Computed values

According to DFT-r2SCAN, Sr3CaRe2N6 in P-3m1 has a per-atom electron population of the occupied Re(5d) states of 4.7, an occupied Re 5d band centre relative to the VBM of -3.52 eV, a per-atom electron population of the occupied N(2p) states of 4.3 and an occupied N 2p band centre relative to the VBM of -2.64 eV.

According to DFT-r2SCAN, CuMg2Zr in P4mm, no. 99 has a per-atom electron population of the occupied Zr(4d) states of 3.4, a centre of gravity of the occupied Zr 4d states with respect to the Fermi energy of -1.60 eV, a per-atom electron population of the occupied Cu(3d) states of 9.7 and a centre of gravity of the occupied Cu 3d states with respect to the Fermi energy of -3.25 eV.

According to r²SCAN+rVV10, As3Ba2Ta in Cmcm, no. 63 has a per-atom electron population of the occupied Ba(5p) states of 6.0, a centre of gravity of the occupied Ba 5p states with respect to the Fermi energy of -14.08 eV, a per-atom electron population of the occupied Ta(5d) states of 4.1, a centre of gravity of the occupied Ta 5d states with respect to the Fermi energy of -2.81 eV, a per-atom electron population of the occupied As(4s) states of 1.7 and a centre of gravity of the occupied As 4s states with respect to the Fermi energy of -10.86 eV.

At the DFT-r2SCAN level, Mg3Al8 in C2/m shows a per-atom electron population of the occupied Al(3p) states of 2.4 and a centre of gravity of the occupied Al 3p states with respect to the Fermi energy of -3.80 eV.

According to r²SCAN+rVV10, KCuUSe3 in Cmcm has a per-atom electron population of the occupied K(3p) states of 6.0, an occupied K 3p band centre relative to the VBM of -14.10 eV, a per-atom electron population of the occupied Cu(3d) states of 9.7, an occupied Cu 3d band centre relative to the VBM of -2.36 eV, a per-atom electron population of the occupied U(6d) states of 2.5 and a per-atom electron population of the occupied U(5f) states of 2.9.

According to DFT-r2SCAN, FeNi5Rh4 in C2/m, no. 12 has a per-atom electron population of the occupied Fe(3d) states of 6.5, a centre of gravity of the occupied Fe 3d states with respect to the Fermi energy of -3.44 eV, a per-atom electron population of the occupied Ni(3d) states of 8.7, a centre of gravity of the occupied Ni 3d states with respect to the Fermi energy of -2.20 eV, a per-atom electron population of the occupied Rh(4d) states of 8.3 and a centre of gravity of the occupied Rh 4d states with respect to the Fermi energy of -2.95 eV.

At the DFT-r2SCAN level, cesium fluorosulfonate in P21/c, no. 14 shows a per-atom electron population of the occupied Cs(5p) states of 6.0, an occupied Cs 5p band centre relative to the VBM of -5.30 eV, a per-atom electron population of the occupied S(3p) states of 1.3, an occupied S 3p band centre relative to the VBM of -5.80 eV, a per-atom electron population of the occupied O(2p) states of 4.9 and an occupied O 2p band centre relative to the VBM of -2.45 eV.

According to r²SCAN+U, GeMnO6Pt in P-31c, no. 163 has a per-atom electron population of the occupied Ge(4p) states of 0.9, an occupied Ge 4p band centre relative to the VBM of -6.04 eV, a per-atom electron population of the occupied O(2p) states of 4.9 and an occupied O 2p band centre relative to the VBM of -4.00 eV.

According to DFT-r2SCAN, Ca8CuPt2 in Cm, no. 8 has a per-atom electron population of the occupied Pt(5d) states of 9.5, a centre of gravity of the occupied Pt 5d states with respect to the Fermi energy of -3.17 eV, a per-atom electron population of the occupied Cu(3d) states of 9.9 and a centre of gravity of the occupied Cu 3d states with respect to the Fermi energy of -2.77 eV.

According to DFT-r2SCAN, AgAuGa2S4 in I-4, no. 82 has a per-atom electron population of the occupied Ga(4p) states of 1.7, a per-atom electron population of the occupied S(3p) states of 4.7 and an occupied S 3p band centre relative to the VBM of -3.62 eV.

According to DFT-r2SCAN, FeMn3Pt12 in P4/mmm, no. 123 has a per-atom electron population of the occupied Mn(3d) states of 5.5, a centre of gravity of the occupied Mn 3d states with respect to the Fermi energy of -2.86 eV, a per-atom electron population of the occupied Fe(3d) states of 6.4, a centre of gravity of the occupied Fe 3d states with respect to the Fermi energy of -4.17 eV, a per-atom electron population of the occupied Pt(5d) states of 9.0 and a centre of gravity of the occupied Pt 5d states with respect to the Fermi energy of -3.51 eV.

According to DFT-r2SCAN, K2O4SnZn in I-4, no. 82 has a per-atom electron population of the occupied Sn(5p) states of 1.0, an occupied Sn 5p band centre relative to the VBM of -2.96 eV, a per-atom electron population of the occupied O(2p) states of 5.2 and an occupied O 2p band centre relative to the VBM of -1.83 eV.

According to DFT-r2SCAN, CaMg6In2 in P4/mmm has a per-atom electron population of the occupied In(5s) states of 1.5, a centre of gravity of the occupied In 5s states with respect to the Fermi energy of -5.63 eV, a per-atom electron population of the occupied In(5p) states of 3.4 and a centre of gravity of the occupied In 5p states with respect to the Fermi energy of -1.98 eV.

According to r²SCAN+U, Cl2F2FeK2 in C2/m, no. 12 has a per-atom electron population of the occupied K(3p) states of 6.0, an occupied K 3p band centre relative to the VBM of -12.41 eV, a per-atom electron population of the occupied Fe(3d) states of 6.2, an occupied Fe 3d band centre relative to the VBM of -3.12 eV, a per-atom electron population of the occupied Cl(3p) states of 5.7 and an occupied Cl 3p band centre relative to the VBM of -2.63 eV.

At the r²SCAN+rVV10 level, C3H6N10O in P21/c, no. 14 shows a per-atom electron population of the occupied C(2p) states of 1.8, an occupied C 2p band centre relative to the VBM of -6.61 eV, a per-atom electron population of the occupied H(1s) states of 0.5, an occupied H 1s band centre relative to the VBM of -7.94 eV, a per-atom electron population of the occupied O(2p) states of 4.4 and an occupied O 2p band centre relative to the VBM of -3.66 eV.

According to DFT-r2SCAN, ScCuGa in P-6m2 has a per-atom electron population of the occupied Ga(4p) states of 2.8 and a centre of gravity of the occupied Ga 4p states with respect to the Fermi energy of -2.56 eV.

At the r²SCAN+rVV10 level, iron monoantimonide in Pmma, no. 51 shows a per-atom electron population of the occupied Fe(3d) states of 6.8, a centre of gravity of the occupied Fe 3d states with respect to the Fermi energy of -2.84 eV, a per-atom electron population of the occupied Sb(5s) states of 1.8, a centre of gravity of the occupied Sb 5s states with respect to the Fermi energy of -9.23 eV, a per-atom electron population of the occupied Sb(5p) states of 3.4 and a centre of gravity of the occupied Sb 5p states with respect to the Fermi energy of -3.40 eV.

According to DFT-r2SCAN, europium aluminium borate in C2, no. 5 has a per-atom electron population of the occupied B(2p) states of 1.0, an occupied B 2p band centre relative to the VBM of -4.86 eV, a per-atom electron population of the occupied O(2p) states of 5.0 and an occupied O 2p band centre relative to the VBM of -3.13 eV.

According to DFT-r2SCAN, AlMg14Sb in P-6m2, no. 187 has a per-atom electron population of the occupied Al(3p) states of 3.5, a centre of gravity of the occupied Al 3p states with respect to the Fermi energy of -2.65 eV, a per-atom electron population of the occupied Sb(5s) states of 1.9, a centre of gravity of the occupied Sb 5s states with respect to the Fermi energy of -9.78 eV, a per-atom electron population of the occupied Sb(5p) states of 4.7 and a centre of gravity of the occupied Sb 5p states with respect to the Fermi energy of -3.46 eV.

At the DFT-r2SCAN level, CuZn2Al in Pmmn shows a per-atom electron population of the occupied Cu(3d) states of 9.8, a centre of gravity of the occupied Cu 3d states with respect to the Fermi energy of -3.90 eV, a per-atom electron population of the occupied Zn(3d) states of 10, a centre of gravity of the occupied Zn 3d states with respect to the Fermi energy of -8.19 eV, a per-atom electron population of the occupied Al(3p) states of 3.2 and a centre of gravity of the occupied Al 3p states with respect to the Fermi energy of -4.38 eV.

According to r²SCAN+rVV10, In6RhSb2 in P-62m, no. 189 has a per-atom electron population of the occupied Rh(4d) states of 8.5, a centre of gravity of the occupied Rh 4d states with respect to the Fermi energy of -2.52 eV, a per-atom electron population of the occupied In(5s) states of 1.3, a centre of gravity of the occupied In 5s states with respect to the Fermi energy of -4.92 eV, a per-atom electron population of the occupied In(5p) states of 1.7 and a centre of gravity of the occupied In 5p states with respect to the Fermi energy of -4.04 eV.

At the DFT-r2SCAN level, Al2Ir2MnNi2Ti in P-4m2, no. 115 shows a per-atom electron population of the occupied Ti(3d) states of 2.9, a centre of gravity of the occupied Ti 3d states with respect to the Fermi energy of -3.16 eV, a per-atom electron population of the occupied Mn(3d) states of 5.6, a centre of gravity of the occupied Mn 3d states with respect to the Fermi energy of -3.14 eV, a per-atom electron population of the occupied Ni(3d) states of 8.8 and a centre of gravity of the occupied Ni 3d states with respect to the Fermi energy of -2.48 eV.

According to DFT-r2SCAN, CeLi2Sc2Se6 in C2/m, no. 12 has a per-atom electron population of the occupied Ce(5d) states of 2.2, a per-atom electron population of the occupied Ce(4f) states of 1.0, an occupied Ce 4f band centre relative to the VBM of -0.70 eV, a per-atom electron population of the occupied Sc(3d) states of 1.6, a per-atom electron population of the occupied Se(4p) states of 4.7 and an occupied Se 4p band centre relative to the VBM of -1.73 eV.

At the DFT-r2SCAN level, InZn2Zr3 in P4/mmm, no. 123 shows a per-atom electron population of the occupied Zr(4d) states of 3.4, a centre of gravity of the occupied Zr 4d states with respect to the Fermi energy of -1.62 eV, a per-atom electron population of the occupied Zn(3d) states of 9.9, a centre of gravity of the occupied Zn 3d states with respect to the Fermi energy of -7.20 eV, a per-atom electron population of the occupied In(5s) states of 1.1 and a centre of gravity of the occupied In 5s states with respect to the Fermi energy of -6.23 eV.